Calculated properties

formula  space group  functional  reflectance (450 nm) [%]  reflectance (550 nm) [%]  reflectance (633 nm) [%]  reflectance (650 nm) [%]
Mg₁₄NiZn  No. 38  DFT (r2SCAN)  87  86  85  85
Sr₄GaGe₃  No. 25  DFT (r2SCAN)  45  42  38  37
La₂Ag₆Ga₃  No. 189  DFT (r2SCAN)  55  60  69  69
Cu₄Se₃  No. 227  DFT (r2SCAN)  26  20  6  4
Mg2RhPt3Si4  P-4m2  DFT (r2SCAN)  54  53  56  58
La₃CuN  No. 127  r²SCAN+rVV10  41  49  55  56
Mg₂RuAl₃  No. 194  DFT (r2SCAN)  53  55  56  56
Ba₂Au₄InGe₃  No. 115  DFT (r2SCAN)  49  51  53  54
TiMo₂CoP₄  No. 164  DFT (r2SCAN)  52  48  46  46
PdAu6Zn  I4/mmm  DFT (r2SCAN)  50  57  61  63
ScPt₉In₂  No. 123  DFT (r2SCAN)  65  61  63  62
SrAgAu₂Zn  No. 119  DFT (r2SCAN)  64  63  71  73
MnCr₂IrO₈  No. 65  r²SCAN+U  26  25  29  29
VPtB  No. 63  DFT (r2SCAN)  58  61  61  62
La₃RuC₃  No. 63  DFT (r2SCAN)  46  42  37  37
Ba2Ga2Ge2P  C2/m  DFT (r2SCAN)  46  48  50  50
Nb₆WIr  No. 38  DFT (r2SCAN)  58  64  66  67
Heusler Co2NbAl  Fm-3m  DFT (r2SCAN)  64  58  50  49
CaRhZn₄  No. 216  DFT (r2SCAN)  55  58  57  55
Y₃Zr₂N₄  No. 164  r²SCAN+rVV10  28  55  56  57
Rh₅SnGe  No. 123  DFT (r2SCAN)  62  60  61  63
BaSrNi₄Sn₂  No. 187  DFT (r2SCAN)  42  49  43  43
BaPtAuAl₅  No. 44  DFT (r2SCAN)  57  51  52  53
Y₄SiCSb  No. 63  DFT (r2SCAN)  37  41  39  39
LaGa2  P6/mmm  DFT (r2SCAN)  47  43  44  45
Rh₂PdSn₄  No. 12  DFT (r2SCAN)  49  52  57  58
MgPdGa₆  No. 12  DFT (r2SCAN)  77  78  78  78
Sc4MgRhCu2  R-3m  DFT (r2SCAN)  41  47  51  51
SrRhAuGa₂  No. 129  DFT (r2SCAN)  55  66  64  63
La2Cu5Si3  Ibam  DFT (r2SCAN)  42  41  48  51
D03 Ni₃Sb  -  DFT (r2SCAN)  39  36  45  48
Sc₄C₂BiP  No. 187  DFT (r2SCAN)  46  46  42  41